Simulation summary

[PET-OMat-S (machine-learned potential)] Al2 Au1 (#164): cell volume V (3 atoms) = 51.40 Å³
[r²SCAN] Ge1 Ir1 O3 (#162): cell volume V = 132.6 Å³, number of atoms in the cell = 10
[r²SCAN] Ag2 O6 Sb1 Ta1 (#12): cell volume V (40 atoms) = 568.0 Å³
[r²SCAN] La2NiScO6 (P21/c): cell volume V (20 atoms) = 246.0 Å³
[r²SCAN] ZrBeC (P63/mmc): cell volume V (Z = 2) = 62.22 Å³
[GGA-PBE] O4 Si1 Sn1 (#31): cell volume V = 122.7 Å³, number of atoms in the cell = 12
[PET-OMat-S (machine-learned potential)] Cu1 K1 P1 Rb1 (#11): cell volume V = 227.6 Å³, number of atoms in the cell = 8
[WC] Cd1 Pd1 Sc1 Zn1 (#216): cell volume V = 270.0 Å³, number of formula units Z = 4
[SevenNet-0 (machine-learned potential)] Pb6 S1 Se4 Te1 (#156): cell volume V = 365.1 Å³, number of atoms in the cell = 12, volume per atom = 30.43 Å³
[r²SCAN] IrGaAl2 (Cmcm): cell volume V (16 atoms) = 257.3 Å³, volume per atom = 16.08 Å³
[EAM (force field)] Co5 Pd2 (#12): cell volume V = 174.0 Å³, number of atoms in the cell = 14
[r²SCAN] Ni2 Pd6 Sb1 (#71): cell volume V (18 atoms) = 264.8 Å³